First-principles data

When holes in Sr2MgWO6 (I4/m) is calculated with HSE06 + spin-orbit coupling, the highest power factor over relaxation time (300 K) is 29 ×10¹⁰ W/(m K² s), the highest power factor over relaxation time (600 K) is 55 ×10¹⁰ W/(m K² s) and the highest power factor over relaxation time (900 K) is 67 ×10¹⁰ W/(m K² s).
When CB electrons in C<sub>2</sub>H<sub>2</sub>N<sub>8</sub>O<sub>3</sub>Pb (C2/c) is calculated with r²SCAN + spin-orbit coupling, the highest power factor over relaxation time (300 K) is 8.3 ×10¹⁰ W/(m K² s), the highest power factor over relaxation time (600 K) is 11 ×10¹⁰ W/(m K² s) and the highest power factor over relaxation time (900 K) is 12 ×10¹⁰ W/(m K² s).
When positive charge carriers (holes) in CuInTe<sub>2</sub> (copper indium telluride) (I-42d) is calculated with r²SCAN + spin-orbit coupling (remark: The undoped crystal's own electrons and holes change the coefficient by 10 μV/K or more up to 10¹⁸ per cm³ at 600 K and up to 10¹⁹ at 900 K, and the second set's often at heavier doping and lower temperature too. Those values, of which some even have their sign reversed, hang on the gap, and on giving electrons and holes the same relaxation time. r2SCAN usually makes a gap too narrow. HSE06 gives these bands a gap of 0.80 eV), the highest power factor over relaxation time (300 K) is 5.0 ×10¹⁰ W/(m K² s), the highest power factor over relaxation time (600 K) is 18 ×10¹⁰ W/(m K² s) and the highest power factor over relaxation time (900 K) is 37 ×10¹⁰ W/(m K² s).
When CB electrons in Cu<sub>4</sub>Mo<sub>5</sub>O<sub>17</sub> (P-1) is calculated with HSE06 + spin-orbit coupling (remark: The electrons are so heavy that they may hop rather than move in bands, which the calculation assumes), the highest power factor over relaxation time (300 K) is 4.3 ×10¹⁰ W/(m K² s), the highest power factor over relaxation time (600 K) is 5.0 ×10¹⁰ W/(m K² s) and the highest power factor over relaxation time (900 K) is 5.7 ×10¹⁰ W/(m K² s).
When CB electrons in Ca<sub>2</sub>Ta<sub>2</sub>O<sub>7</sub> (calcium pyrotantalate) (C2/m) is calculated with HSE06 + spin-orbit coupling, the highest power factor over relaxation time (300 K) is 13 ×10¹⁰ W/(m K² s), the highest power factor over relaxation time (600 K) is 11 ×10¹⁰ W/(m K² s) and the highest power factor over relaxation time (900 K) is 9.6 ×10¹⁰ W/(m K² s).
When positive charge carriers (holes) in Sr<sub>4</sub>SnSe<sub>5</sub> (I4) is calculated with r²SCAN + spin-orbit coupling, the highest power factor over relaxation time (300 K) is 24 ×10¹⁰ W/(m K² s), the highest power factor over relaxation time (600 K) is 32 ×10¹⁰ W/(m K² s) and the highest power factor over relaxation time (900 K) is 34 ×10¹⁰ W/(m K² s).
When holes in ScSbS3 (P21/m) is calculated with r²SCAN + spin-orbit coupling (remark: The undoped crystal's own electrons and holes change the coefficient by 10 μV/K or more up to 10¹⁸ per cm³ at 900 K, and the second set's often at heavier doping and lower temperature too. Those values hang on the gap, and on giving electrons and holes the same relaxation time. r2SCAN usually makes a gap too narrow. HSE06 gives these bands a gap of 1.31 eV), the highest power factor over relaxation time (300 K) is 3.8 ×10¹⁰ W/(m K² s), the highest power factor over relaxation time (600 K) is 9.5 ×10¹⁰ W/(m K² s) and the highest power factor over relaxation time (900 K) is 15 ×10¹⁰ W/(m K² s).
We ran HSE06 + spin-orbit coupling on CB electrons in SrGeOSe<sub>2</sub> (P2<sub>1</sub>2<sub>1</sub>2<sub>1</sub>) and found that its highest power factor over relaxation time (with a coefficient of at least 100 microvolt per K, 300 K) is 2.2 ×10¹⁰ W/(m K² s) and its highest power factor over relaxation time (with a coefficient of at least 100 microvolt per K, 600 K) is 5.6 ×10¹⁰ W/(m K² s).
We ran r²SCAN + spin-orbit coupling on positive charge carriers (holes) in Sr<sub>2</sub>HfSnO<sub>6</sub> (P2<sub>1</sub>/c) and found that its highest power factor over relaxation time (300 K) is 24 ×10¹⁰ W/(m K² s).
When CB electrons in ordered Mg<sub>0.5</sub>Zn<sub>0.5</sub>S (Cm) is calculated with r²SCAN + spin-orbit coupling, the highest power factor over relaxation time (with a coefficient of at least 100 microvolt per K, 900 K) is 10 ×10¹⁰ W/(m K² s).
When CB electrons in BiRhS (P2<sub>1</sub>3) is calculated with HSE06 + spin-orbit coupling, the highest power factor over relaxation time (300 K) is 21 ×10¹⁰ W/(m K² s), the highest power factor over relaxation time (600 K) is 55 ×10¹⁰ W/(m K² s) and the highest power factor over relaxation time (900 K) is 83 ×10¹⁰ W/(m K² s).
When CB electrons in CsHS<sub>2</sub>O<sub>6</sub>F<sub>2</sub> (C2/c) is calculated with r²SCAN + spin-orbit coupling, the highest power factor over relaxation time (300 K) is 3.1 ×10¹⁰ W/(m K² s), the highest power factor over relaxation time (600 K) is 8.7 ×10¹⁰ W/(m K² s) and the highest power factor over relaxation time (900 K) is 16 ×10¹⁰ W/(m K² s).
When electrons in LiErO2 (I41/amd) is calculated with r²SCAN + spin-orbit coupling, the highest power factor over relaxation time (300 K) is 2.9 ×10¹⁰ W/(m K² s), the highest power factor over relaxation time (600 K) is 9.3 ×10¹⁰ W/(m K² s) and the highest power factor over relaxation time (900 K) is 21 ×10¹⁰ W/(m K² s).
When positive charge carriers (holes) in LiSrBS<sub>3</sub> (Pnma) is calculated with HSE06 + spin-orbit coupling, the highest power factor over relaxation time (300 K) is 21 ×10¹⁰ W/(m K² s), the highest power factor over relaxation time (600 K) is 36 ×10¹⁰ W/(m K² s) and the highest power factor over relaxation time (900 K) is 43 ×10¹⁰ W/(m K² s).
When positive charge carriers (holes) in Zr<sub>3</sub>SnO<sub>8</sub> (I-42m) is calculated with r²SCAN + spin-orbit coupling, the highest power factor over relaxation time (300 K) is 32 ×10¹⁰ W/(m K² s), the highest power factor over relaxation time (600 K) is 47 ×10¹⁰ W/(m K² s) and the highest power factor over relaxation time (900 K) is 49 ×10¹⁰ W/(m K² s).
We ran r²SCAN + spin-orbit coupling on CB electrons in Ba<sub>2</sub>Ta<sub>2</sub>O<sub>7</sub> (Cmcm) and found that its highest power factor over relaxation time (with a coefficient of at least 100 microvolt per K, 300 K) is 4.7 ×10¹⁰ W/(m K² s).
We ran HSE06 + spin-orbit coupling on positive charge carriers (holes) in SrIrP (P2<sub>1</sub>3) and found that its highest power factor over relaxation time (300 K) is 0.40 ×10¹⁰ W/(m K² s), its highest power factor over relaxation time (600 K) is 1.3 ×10¹⁰ W/(m K² s) and its highest power factor over relaxation time (900 K) is 2.7 ×10¹⁰ W/(m K² s).
We ran r²SCAN + spin-orbit coupling on CB electrons in alpha-lead monoxide (P4/nmm) and found that its highest power factor over relaxation time (300 K) is 4.8 ×10¹⁰ W/(m K² s), its highest power factor over relaxation time (600 K) is 13 ×10¹⁰ W/(m K² s) and its highest power factor over relaxation time (900 K) is 24 ×10¹⁰ W/(m K² s).
When positive charge carriers (holes) in TlVO<sub>3</sub> (thallium metavanadate) (Pbcm) is calculated with r²SCAN + spin-orbit coupling, the highest power factor over relaxation time (300 K) is 19 ×10¹⁰ W/(m K² s), the highest power factor over relaxation time (600 K) is 32 ×10¹⁰ W/(m K² s) and the highest power factor over relaxation time (900 K) is 34 ×10¹⁰ W/(m K² s).
When CB electrons in AgInW<sub>2</sub>O<sub>8</sub> (silver indium tungstate) (P2/c) is calculated with r²SCAN + spin-orbit coupling, the highest power factor over relaxation time (300 K) is 12 ×10¹⁰ W/(m K² s), the highest power factor over relaxation time (600 K) is 16 ×10¹⁰ W/(m K² s) and the highest power factor over relaxation time (900 K) is 17 ×10¹⁰ W/(m K² s).
When CB electrons in Cd<sub>2</sub>ZnS<sub>3</sub> (Imm2) is calculated with HSE06 + spin-orbit coupling, the highest power factor over relaxation time (300 K) is 1.7 ×10¹⁰ W/(m K² s), the highest power factor over relaxation time (600 K) is 4.7 ×10¹⁰ W/(m K² s) and the highest power factor over relaxation time (900 K) is 8.5 ×10¹⁰ W/(m K² s).
We ran r²SCAN + spin-orbit coupling on holes in CaMg2As2 (P-3m1) and found that its highest power factor over relaxation time (with a coefficient of at least 100 microvolt per K, 300 K) is 4.0 ×10¹⁰ W/(m K² s) and its highest power factor over relaxation time (with a coefficient of at least 100 microvolt per K, 600 K) is 17 ×10¹⁰ W/(m K² s).
When CB electrons in C<sub>8</sub>H<sub>4</sub>O<sub>4</sub>Sn (C2) is calculated with HSE06 + spin-orbit coupling, the highest power factor over relaxation time (300 K) is 7.6 ×10¹⁰ W/(m K² s), the highest power factor over relaxation time (600 K) is 12 ×10¹⁰ W/(m K² s) and the highest power factor over relaxation time (900 K) is 14 ×10¹⁰ W/(m K² s).
When positive charge carriers (holes) in K<sub>2</sub>Hg<sub>3</sub>Ge<sub>2</sub>S<sub>8</sub> (C2) is calculated with HSE06 + spin-orbit coupling, the highest power factor over relaxation time (300 K) is 3.4 ×10¹⁰ W/(m K² s), the highest power factor over relaxation time (600 K) is 8.4 ×10¹⁰ W/(m K² s) and the highest power factor over relaxation time (900 K) is 13 ×10¹⁰ W/(m K² s).
We ran HSE06 + spin-orbit coupling on CB electrons in LiReO<sub>2</sub>F<sub>4</sub> (P-42<sub>1</sub>m) (remark: The electrons are so heavy that they may hop rather than move in bands, which the calculation assumes) and found that its highest power factor over relaxation time (300 K) is 8.1 ×10¹⁰ W/(m K² s), its highest power factor over relaxation time (600 K) is 9.6 ×10¹⁰ W/(m K² s) and its highest power factor over relaxation time (900 K) is 9.5 ×10¹⁰ W/(m K² s).
We ran HSE06 + spin-orbit coupling on CB electrons in 3R-tungsten disulphide and found that its highest power factor over relaxation time (with a coefficient of at least 100 microvolt per K, 300 K) is 22 ×10¹⁰ W/(m K² s).
We ran HSE06 + spin-orbit coupling on CB electrons in SrIn (Fdd2) and found that its highest power factor over relaxation time (300 K) is 16 ×10¹⁰ W/(m K² s), its highest power factor over relaxation time (600 K) is 38 ×10¹⁰ W/(m K² s) and its highest power factor over relaxation time (900 K) is 48 ×10¹⁰ W/(m K² s).
When CB electrons in orthorhombic cesium tetrahydroaluminate is calculated with HSE06 + spin-orbit coupling, the highest power factor over relaxation time (300 K) is 21 ×10¹⁰ W/(m K² s), the highest power factor over relaxation time (600 K) is 36 ×10¹⁰ W/(m K² s) and the highest power factor over relaxation time (900 K) is 43 ×10¹⁰ W/(m K² s).
We ran r²SCAN + spin-orbit coupling on CB electrons in Mg<sub>2</sub>TiTa<sub>2</sub>N<sub>6</sub> (C2/m) (remark: The undoped crystal's own electrons and holes change the coefficient by 10 μV/K or more up to 10¹⁸ per cm³ at 900 K, and the second set's often at heavier doping and lower temperature too. Those values hang on the gap, and on giving electrons and holes the same relaxation time. r2SCAN usually makes a gap too narrow. HSE06 gives these bands a gap of 1.65 eV) and found that its highest power factor over relaxation time (with a coefficient of at least 100 microvolt per K, 300 K) is 10 ×10¹⁰ W/(m K² s).
When positive charge carriers (holes) in AgBiS<sub>2</sub> (silver bismuth disulfide) (R-3m) is calculated with r²SCAN + spin-orbit coupling (remark: The undoped crystal's own electrons and holes change the coefficient by 10 μV/K or more up to 10¹⁹ per cm³ at 600 K and up to 10²⁰ at 900 K, and the second set's often at heavier doping and lower temperature too. Those values hang on the gap, and on giving electrons and holes the same relaxation time. r2SCAN usually makes a gap too narrow. HSE06 gives these bands a gap of 0.67 eV), the highest power factor over relaxation time (300 K) is 45 ×10¹⁰ W/(m K² s), the highest power factor over relaxation time (600 K) is 130 ×10¹⁰ W/(m K² s) and the highest power factor over relaxation time (900 K) is 190 ×10¹⁰ W/(m K² s).
When CB electrons in Mg<sub>6</sub>ZrS<sub>8</sub> (Fm-3m) is calculated with r²SCAN + spin-orbit coupling, the highest power factor over relaxation time (300 K) is 27 ×10¹⁰ W/(m K² s), the highest power factor over relaxation time (600 K) is 48 ×10¹⁰ W/(m K² s) and the highest power factor over relaxation time (900 K) is 60 ×10¹⁰ W/(m K² s).
When CB electrons in Ca<sub>2</sub>ZnO<sub>3</sub> (Cmc2<sub>1</sub>) is calculated with HSE06 + spin-orbit coupling, the highest power factor over relaxation time (300 K) is 2.7 ×10¹⁰ W/(m K² s), the highest power factor over relaxation time (600 K) is 7.5 ×10¹⁰ W/(m K² s) and the highest power factor over relaxation time (900 K) is 14 ×10¹⁰ W/(m K² s).